Calculated properties

Ta6C5N in Amm2, No. 38 was studied in DFT-r2SCAN, where its volume of the conventional unit cell equals 289.4 Å³ and its number of formula units Z equals 2.
Within DFT (LDA), SbNTe in P21/c, No. 14 is found to have a volume of the conventional unit cell (Z = 4) of 373.3 Å³.
Within DFT-r2SCAN, Rb3Na2Lu5O10 in R-3m, No. 166 is found to have a volume of the conventional unit cell (hexagonal axes) of 896.4 Å³ and a number of formula units Z of 3.
Within SCAN, PtTe in P63/mmc, No. 194 is found to have a volume of the conventional unit cell of 84.51 Å³, a number of atoms in the cell of 4 and a volume per atom of 21.13 Å³.
Within rVV10, Bi2SSe2 in R-3m, No. 166 is found to have a volume of the conventional unit cell (hexagonal axes, Z = 3) of 432.3 Å³.
TiRu7 in Cmm2, No. 35 was studied in r2SCAN+SOC, where its volume of the conventional unit cell (16 atoms) equals 219.5 Å³ and its volume per atom equals 13.72 Å³.
Within DFT-PBEsol, In3Ga3P2Sb3As in P1, No. 1 is found to have a volume of the conventional unit cell (Z = 1) of 327.8 Å³.
Within r2SCAN+rVV10, KSbCl4 in Ama2 is found to have a volume of the conventional unit cell (24 atoms) of 675.8 Å³.